CrPt6Ga (space group P4/mmm) by r2SCAN → μ_0M 0.30 T, P(E_F) 44 %
Ti2NiGa (space group P4/mmm) by r2SCAN → μ_0M 0.033 T, P(E_F) 5 %
Cu3Mn3Te8 (space group R-3m) by r2SCAN → μ_0M 0.33 T, P(E_F) 21 %
MgNi3Si2 (space group P6/mmm) by r2SCAN → μ_0M 0.034 T, P(E_F) -19 %
Sr2ZnSbO6 (space group P21/c) by r2SCAN → μ_0M 0.092 T, P(E_F) -93 %
Cu4MnSe4 (space group I-42m) by r2SCAN → μ_0M 0.21 T, P(E_F) 52 %
VCl3·6H2O (space group P2_1/c) by r2SCAN+U+rVV10 → μ_0M 0.10 T
K4LaCe3S8 (space group R-3m) by r2SCAN+rVV10 → μ_0M 0.078 T
Mg3Fe3O8 (space group R-3m) by r2SCAN+U → μ_0M 0.48 T, P(E_F) -99 %
Na4Y3NpS8 (space group R-3m) by r2SCAN → μ_0M 0.13 T
Mn5V4O12 (space group C2/c) by r2SCAN+U → μ_0M 0.15 T
ZnNpF6 (space group Fm-3m) by r2SCAN+U → μ_0M 0.24 T
Tl2CeAcS4 (space group P2/m) by r2SCAN+rVV10 → μ_0M 0.049 T
Sc3NbO (space group Pm-3m) by r2SCAN → μ_0M 0.14 T, P(E_F) -45 %
NaYbAs2O7 (space group C2) by r2SCAN → μ_0M 0.075 T
AgMnPuO6 (space group P-31c) by r2SCAN → μ_0M 0.41 T
Eu2Sc2Sn2O (space group I4/mmm) by r2SCAN → μ_0M 0.96 T, P(E_F) 28 %
ScZr5Cu6 (space group Immm) by r2SCAN → μ_0M 0.21 T, P(E_F) 14 %
NaEuP3O9 (space group P-1) by r2SCAN → μ_0M 0.44 T
Fe5Pt (space group P4/mmm) by r2SCAN → μ_0M 2.27 T, P(E_F) -52 %
Cs3Na2LaF9 (space group P-3m1) by r2SCAN → μ_0M 0.040 T, P(E_F) -94 %
Ba4FePu3O12 (space group P-1) by r2SCAN+U → μ_0M 0.29 T
Sr2CoScAsO3 (space group P4/nmm) by r2SCAN → μ_0M 0.054 T, P(E_F) 35 %
Ba5GaSi2 (space group I4/mcm) by r2SCAN → μ_0M 0.027 T, P(E_F) -64 %
PuBr3 (space group C2/m) by r2SCAN+rVV10 → μ_0M 0.49 T
EuClF (space group P4/nmm) by r2SCAN → μ_0M 1.40 T
AgHg2TcF6 (space group P2/m) by r2SCAN → μ_0M 0.18 T, P(E_F) 66 %
Li2UF6 (space group P-31m) by r2SCAN+U → μ_0M 0.21 T
Eu(NH3)2Br2 (space group C2/m) by r2SCAN+rVV10 → μ_0M 0.45 T
Sc5Ag4Si6 (space group Immm) by r2SCAN → μ_0M 0.008 T, P(E_F) -7 %
Sc5AgIn4 (space group P4/mmm) by r2SCAN → μ_0M 0.008 T, P(E_F) 4 %
V5MnFe6 (space group Cmmm) by r2SCAN → μ_0M 0.64 T, P(E_F) 13 %